Simulation summary

ordered Hf₀.₅Ti₀.₅O₂ (space group No. 2), V(O), site 2i at 0.29 0.04 0.38 by HSE06 hybrid DFT (remark: further charges may be stable) -> transition level above valence band (+2/+1) 3.50 eV, transition level below conduction band (+2/+1) 1.45 eV, transition level above valence band (+1/0) 3.80 eV, transition level below conduction band (+1/0) 1.15 eV
amorphous MgAl2O4, Si on Al's site, mean over sites by HSE06 hybrid DFT (remark: this method failed its lab check; a learned potential made the glass; the carrier often lies away from the defect) -> transition level above valence band (+1/0) 5.03 eV, transition level below conduction band (+1/0) 0.14 eV, transition level above valence band (0/-1) 4.22 eV, transition level below conduction band (0/-1) 0.96 eV
CuAlSnSe4 (space group I-4), Mg on Cu's site by HSE06 hybrid DFT (remark: further charges may be stable) -> transition level above valence band (+1/-1) 1.48 eV, transition level below conduction band (+1/-1) 0.10 eV
CdPdF6 (space group R-3), Pd on Cd's site by HSE06 hybrid DFT -> transition level above valence band (+2/+1) 0.34 eV, transition level below conduction band (+2/+1) 3.74 eV, transition level above valence band (+1/0) 1.48 eV, transition level below conduction band (+1/0) 2.60 eV
LaSiBO5 (space group P31), B on Si's site by HSE06 hybrid DFT -> transition level above valence band (+1/0) 1.27 eV, transition level below conduction band (+1/0) 5.91 eV, transition level above valence band (0/-1) 1.47 eV, transition level below conduction band (0/-1) 5.70 eV
BaW2TeO9 (space group P21), N on O's site, site 2a at 0.21 0.68 0.06 by r2SCAN with HSE06 band edges -> transition level above valence band (0/-1) 1.77 eV, transition level below conduction band (0/-1) 2.84 eV
AlAgGe₂O₆ (space group No. 15), V(Ag) by r2SCAN with HSE06 band edges (remark: further charges may be stable) -> transition level above valence band (0/-1) 1.37 eV, transition level below conduction band (0/-1) 1.87 eV
ordered LiTa₀.₁₂₅Nb₀.₈₇₅O₃ (space group No. 146), V(Nb), site 9b at 0.17 0.83 0.11 by HSE06 hybrid DFT (remark: further charges may be stable) -> transition level above valence band (+3/+2) 0.94 eV, transition level below conduction band (+3/+2) 4.19 eV, transition level above valence band (+2/0) 1.41 eV, transition level below conduction band (+2/0) 3.72 eV, transition level above valence band (0/-5) 2.50 eV, transition level below conduction band (0/-5) 2.63 eV
ordered In₀.₅Ga₀.₅N (space group No. 122), Sn(In) by r2SCAN with HSE06 band edges -> transition level above valence band (+1/0) 1.49 eV, transition level below conduction band (+1/0) 0.01 eV
Cu₂La₂O₂TeS (space group No. 99), V(Cu) by HSE06 hybrid DFT -> transition level above valence band (0/-1) 0.03 eV, transition level below conduction band (0/-1) 2.27 eV
Sr2AlNbO6 (space group Fm-3m), O vacancy by HSE06 hybrid DFT -> transition level above valence band (+2/+1) 3.24 eV, transition level below conduction band (+2/+1) 1.28 eV, transition level above valence band (+1/0) 3.90 eV, transition level below conduction band (+1/0) 0.61 eV, transition level above valence band (0/-1) 4.10 eV, transition level below conduction band (0/-1) 0.41 eV
Al2GeO4F2 (space group Pnma), F vacancy by r2SCAN with HSE06 band edges (remark: further charges may be stable) -> transition level above valence band (+1/0) 5.39 eV, transition level below conduction band (+1/0) 1.08 eV, transition level above valence band (0/-1) 5.80 eV, transition level below conduction band (0/-1) 0.66 eV
amorphous TiO2, Pb on Ti's site, mean over sites by HSE06 hybrid DFT (remark: this method failed its lab check; a learned potential made the glass) -> transition level above valence band (+1/0) 1.06 eV, transition level below conduction band (+1/0) 3.18 eV, transition level above valence band (0/-1) 2.82 eV, transition level below conduction band (0/-1) 1.42 eV, transition level above valence band (-1/-2) 1.58 eV, transition level below conduction band (-1/-2) 2.66 eV
ordered Mg₀.₅Zn₀.₅Se (space group No. 31), V(Zn) by r2SCAN+rVV10 with HSE06 band edges -> transition level above valence band (-1/-2) 1.57 eV, transition level below conduction band (-1/-2) 1.41 eV
Mg5Se4S (space group Immm), Se vacancy, site 4j at 0.5 0 0.3 by HSE06 hybrid DFT (remark: further charges may be stable) -> transition level above valence band (+2/+1) 1.99 eV, transition level below conduction band (+2/+1) 0.71 eV, transition level above valence band (+1/0) 2.13 eV, transition level below conduction band (+1/0) 0.56 eV
HgMg₂Te₃ (space group No. 9), F(Te), site 4a at 0.37 0.09 0.12 by r2SCAN+rVV10 with HSE06 band edges -> transition level above valence band (+1/-1) 1.21 eV, transition level below conduction band (+1/-1) 0.86 eV, transition level above valence band (-1/-3) 1.95 eV, transition level below conduction band (-1/-3) 0.12 eV
GaKH₄ (space group No. 62), Sn(Ga) by r2SCAN with HSE06 band edges (remark: further charges may be stable) -> transition level above valence band (+1/-1) 4.00 eV, transition level below conduction band (+1/-1) 2.24 eV
SnTe₃O₈ (space group No. 206), Sb(Te) by r2SCAN with HSE06 band edges -> transition level above valence band (0/-1) 1.78 eV, transition level below conduction band (0/-1) 2.87 eV
TaO(PO4) (space group Pnma), O vacancy, site 4a at 0 0 0 by r2SCAN with HSE06 band edges (remark: further charges may be stable; By its imaginary polar vibration the perfect crystal would distort at 0 K, and these numbers are for the undistorted form) -> transition level above valence band (+2/+1) 3.54 eV, transition level below conduction band (+2/+1) 1.02 eV
MgGeN₂ (space group No. 122), V(Mg) by r2SCAN with HSE06 band edges (remark: further charges may be stable) -> transition level above valence band (+4/+3) 0.30 eV, transition level below conduction band (+4/+3) 3.66 eV, transition level above valence band (+3/+2) 0.36 eV, transition level below conduction band (+3/+2) 3.60 eV, transition level above valence band (+2/0) 0.55 eV, transition level below conduction band (+2/0) 3.41 eV
cubic pyrochlore Y₂Ge₂O₇, Hᵢ by HSE06 hybrid DFT -> transition level above valence band (+1/-1) 4.22 eV, transition level below conduction band (+1/-1) 0.96 eV
beta-Si₃N₄, nearest-neighbor V(N)–O(N) pair by HSE06 hybrid DFT (remark: O_N–v_N(+4) may not be converged; at or just beyond a band edge in HSE06) -> transition level above valence band (+4/+2) -0.08 eV, transition level below conduction band (+4/+2) 5.85 eV
ScBa₂O₃F (space group No. 107), Hᵢ by r2SCAN with HSE06 band edges -> transition level above valence band (+1/-1) 2.90 eV, transition level below conduction band (+1/-1) 2.14 eV
hexagonal La₂O₃, nearest-neighbor V(La)–Hf(La) pair by PBE0 (remark: Hf_La–v_La(-4) may not be converged) -> transition level above valence band (-3/-4) 5.59 eV